With r2SCAN shifted to the HSE06 gap, we obtain for CaAlSiO4F (C2/c) a static refractive index n(0) of 1.64, an electronic contribution to the dielectric constant of 2.69, a real refractive index (589 nm) of 1.65, a long-wavelength Δn of 0.027, a 589 nm birefringence of 0.027 and an Abbe's number of 81. Calculations on a substitutional phosphorus impurity at the nitrogen site (PN) in pyrite-type GeN₂ (1 in 16) with PBEsol yield a calculated widest gap in the density of states around EF of 1.491 eV and a calculated occupied-unoccupied gap of 1.491 eV. With r2SCAN+U+rVV10, we obtain for Rb₃PbCr₂Br₉ (rubidium lead chromium bromide) (Cm) an absolute value of the spin moment μS at the Cr site (SOC included) of 3.58 Bohr magnetons and a total spin magnetic moment with spin-orbit coupling of 7.99 μB per formula unit. With r2SCAN with HSE06 band edges, we obtain for a substitutional chlorine impurity at the oxygen site (ClO) in Al₂Mo₃O₁₂ (aluminum molybdenum oxide) (Pbcn) (site 8d at 0.17 0.14 0.19) (remark: further charges may be stable) a zero-phonon energy for hole capture at a centre of charge 0 of 3.58 eV, a relaxation energy for hole capture in charge state 0 of 1.18 eV, a mean phonon energy Eph for capture of a hole by the 0 charge state of 72 meV, a HR factor S, lower limit (h⁺ capture, charge state 0) of 16.2, a classical barrier for nonradiative hole capture in charge state 0 of 1.22 eV and a peak photon energy emitted if hole capture by the 0 charge state is radiative of 2.40 eV.